{"formula": "α-quartz SiO2", "sg": "P3221", "case": "Si vacancy", "xc": "PBE0", "remark": "the host may rearrange around v_Si(-2); v_Si(-3) may not be converged", "(2-/3-) thermodynamic transition level above the valence band edge [eV]": 5.79}
{"formula": "Ba4La3F17", "sg": "P1", "case": "Ba vacancy, site 1a at 0.04 0.63 0.79", "xc": "r2SCAN with HSE06 band edges", "remark": "further charges may be stable", "number of unpaired spins in charge state -1": 1, "number of unpaired spins in charge state -2": 0.00}
{"formula": "TaNbBi2", "sg": "Pmm2", "case": "+2% biaxial strain in the (010) plane", "xc": "PET-MAD-S 1.6 (machine-learned potential)", "softest optical mode frequency at q = 0 (negative if unstable) [cm^-1]": 38.29}
{"formula": "Cr3MnSn2", "sg": "P4mm", "xc": "MACE-MPA-0 (machine-learned potential)", "softest optical mode frequency at q = 0 (negative if unstable) [cm^-1]": 80.98}
{"formula": "Y2WMnSi2C", "sg": "Cm, #8", "xc": "r2SCAN", "d ln μ/d ln V of the magnetic moment μ": 2.43, "bulk modulus of elasticity [GPa]": 119}
{"formula": "SrMgGa3", "sg": "I-4m2, #119", "case": "(001) facet, outermost layer half a plane of Sr, subsurface Ga", "xc": "r2SCAN", "perpendicular relaxation of the outermost strontium atoms away from the slab's central plane [angstrom]": -0.15}
{"formula": "Sr2MgSb2", "sg": "Cmc2_1, #36", "case": "Al on the Mg site (Al_Mg), growth conditions most conducive to defect formation", "xc": "r2SCAN+rVV10 with HSE06 band edges", "defect formation energy at the valence band maximum (q = +1) [eV]": -0.43, "defect formation energy at the valence band maximum (q = 0) [eV]": 0.91, "defect formation energy at the valence band maximum (q = -1) [eV]": 2.68}
{"formula": "ordered Ga0.5Al0.5Bi", "sg": "I-42d, #122", "case": "(100) facet", "xc": "r2SCAN+rVV10", "surface energy σ [J m-2]": 0.7}
{"formula": "LaMg3(110)/iridium oxide (100) stack", "xc": "r2SCAN+rVV10", "work of separation [J m-2]": 4.65, "shortest nearest-neighbor distance across the interface [angstrom]": 1.95, "ΔΦ (LaMg3 relative to IrO2) [eV]": -2.65}
{"formula": "BeCd2Te3", "sg": "P3m1, #156", "case": "biaxially strained by -1.2% in the (0001) plane", "xc": "SevenNet-0+D3(BJ) (machine-learned potential)", "average volume per atom [Å3/atom]": 29}
{"formula": "ordered MoTe1.5Se0.5", "sg": "P3m1, #156", "xc": "HSE06 + spin-orbit coupling", "intrinsic carrier concentration at 600 K [cm⁻³]": 1.6e+16, "intrinsic carrier concentration at 900 K [cm⁻³]": 6.8e+17}
{"formula": "ordered Cd0.25Hg0.25Zn0.5Te", "sg": "Cm, #8", "xc": "PBEsol", "direction-averaged hole mass mh (harmonic mean) [m₀]": 0.133, "GH [GPa]": 17.58, "Young's modulus E in the Hill approximation [GPa]": 46.66, "Poisson's ratio (Voigt–Reuss–Hill average)": 0.327, "vL (polycrystal) [km s⁻¹]": 3.272}
{"formula": "La3CSb", "sg": "P6_3/mmc, #194", "xc": "r2SCAN+rVV10", "imaginary dielectric function ε2 (interband only) at 3 eV": 15, "imaginary dielectric function ε2 (interband only) at 5 eV": 9.2}
{"formula": "Tl3VS4", "sg": "I-43m", "xc": "r2SCAN+D4", "E_f [eV per atom]": -0.7}
{"formula": "Pd8Au2Te", "sg": "C2/m, #12", "xc": "PET-MAD-S 1.6 (machine-learned potential)", "softest optical mode frequency at q = 0 (negative if unstable) [cm^-1]": 65.51}
{"formula": "Ni2V2O7", "sg": "P2_1/c, #14", "case": "at a temperature of 300 K", "xc": "r2SCAN+U", "cubic force at classical thermal amplitudes (% of harmonic)": 15, "percentage contribution of four-phonon processes to the scattering of heat-carrying phonons": 4, "percentage contribution of tunneling to thermal conductivity": 6}